DFT results

We ran WC on Pb₃Hf₂O₇ in I4/mmm, #139 and found that its unit cell volume is 354.7 Å³ and its number of atoms in the cell is 24.
When Sc₃Ru₃GeSi₂ in P6̄2m, #189 is calculated with r2SCAN, the unit cell volume is 141.5 Å³ and the number of atoms in the cell is 9.
We ran rVV10 on Pb₂In₂STe₄ in R3m, #160 and found that its unit cell volume (hexagonal axes) is 881.9 Å³ and its number of formula units Z is 3.
When PtPdGeSi in Pmc2₁, #26 is calculated with PBEsol, the unit cell volume is 122.9 Å³ and the number of atoms in the cell is 8.
We ran r2SCAN on Heusler ScPt₂In and found that its unit cell volume (Z = 4) is 280.6 Å³.
When ordered Mg₀.₅Zn₀.₅SnO₃ in R3, #146 is calculated with PBE, the unit cell volume (hexagonal axes) is 354.6 Å³ and the number of atoms in the cell is 30.
When LiLaS₂ in P2₁/c, #14 is calculated with r2SCAN, the unit cell volume is 351.5 Å³ and the number of atoms in the cell is 16.
We ran r2SCAN on Li2ScZn4 in I4/mmm and found that its unit cell volume is 213.6 Å³, its number of atoms in the cell is 14 and its volume per atom is 15.26 Å³.
We ran MACE-MPA-0 (machine-learned potential) on Ag4CuNiIn2 in Pmm2 and found that its unit cell volume (8 atoms) is 137.5 Å³.
We ran PET-MAD-S 1.6 (machine-learned potential) on GaAl₅Sb₄As₂ in Pm, #6 and found that its unit cell volume is 325.2 Å³ and its number of atoms in the cell is 12.
We ran r2SCAN+rVV10 on C₁₂H₈FN₂O₂V in P1̄, #2 and found that its unit cell volume is 510.1 Å³, its number of formula units Z is 2 and its volume per atom is 9.810 Å³.
When Ti₄CN₂ in I4/mmm, #139 is calculated with PBEsol, the unit cell volume (14 atoms) is 150.7 Å³.
We ran r2SCAN on Mg₂HfTi₂CN₄ in R3̄m, #166 and found that its unit cell volume (hexagonal axes) is 312.9 Å³, its number of formula units Z is 3 and its volume per atom is 10.43 Å³.
We ran vdW-DF2 on ordered Hf₀.₅Zr₀.₅Al₂ in F4̄3m, #216 and found that its unit cell volume (24 atoms) is 438.8 Å³.
When KAlNb₂O₆ in P4/mmm, #123 is calculated with PBE, the unit cell volume is 130.2 Å³ and the number of formula units Z is 1.
When Ni₅GeO₄(BO₃)₂ in Pnma, #62 is calculated with r2SCAN+U, the unit cell volume is 666.0 Å³ and the number of formula units Z is 4.
When YPdGa₆ in P4/mmm, #123 is calculated with r2SCAN, the unit cell volume is 146.3 Å³, the number of formula units Z is 1 and the volume per atom is 18.29 Å³.
When In₂CdF₄ in I4/mmm, #139 is calculated with vdW-DF2, the unit cell volume is 278.2 Å³ and the number of atoms in the cell is 14.
We ran r2SCAN+rVV10 on Hf₂BiH in P4/nmm, #129 and found that its unit cell volume is 158.5 Å³ and its number of atoms in the cell is 8.
When Co₂CuAu₃In₆ in P2/m, #10 is calculated with PBE, the unit cell volume (12 atoms) is 250.1 Å³.
When cubic Sc2O3 in Ia-3 is calculated with PBE, the unit cell volume is 974.3 Å³, the number of formula units Z is 16 and the volume per atom is 12.18 Å³.
When ordered WGe₀.₅Si₀.₅ in Fm3̄m, #225 is calculated with LDA, the unit cell volume is 226.7 Å³, the number of atoms in the cell is 16 and the volume per atom is 14.17 Å³.
We ran PBEsol on PbCu2SiSe2Te2 in C2 and found that its unit cell volume is 389.9 Å³, its number of atoms in the cell is 16 and its volume per atom is 24.37 Å³.
We ran r2SCAN+rVV10 on fülöppite (Pb₃Sb₈S₁₅) and found that its unit cell volume is 2698 Å³ and its number of atoms in the cell is 104.
We ran MACE-MPA-0 (machine-learned potential) on cadmium metastannate (CdSnO₃) in P2₁/m, #11 and found that its unit cell volume (Z = 2) is 156.3 Å³.
When Sb2S3 in R-3m is calculated with PBE+D3(BJ), the unit cell volume (hexagonal axes) is 354.1 Å³ and the number of atoms in the cell is 15.
We ran r2SCAN on NaPd₂Pt₆Si₆ in Cmm2, #35 and found that its unit cell volume is 507.0 Å³ and its number of formula units Z is 2.
When ordered Si₀.₁₂₅Ge₀.₈₇₅ in Pmm2, #25 is calculated with GFN1-xTB (tight binding), the unit cell volume (16 atoms) is 384.2 Å³.
We ran PET-OMat-S (machine-learned potential) on WMoGe in P3m1, #156 and found that its unit cell volume is 47.92 Å³ and its number of formula units Z is 1.
We ran PBEsol on Cu₂PI in R3̄m, #166 and found that its unit cell volume (hexagonal axes, Z = 3) is 208.6 Å³.
We ran vdW-DF3-opt1 on BiAsOS2 in Ima2 and found that its unit cell volume is 384.8 Å³ and its number of formula units Z is 4.
When ScAlO3 perovskite in Pnma is calculated with PBE, the unit cell volume is 191.1 Å³ and the number of atoms in the cell is 20.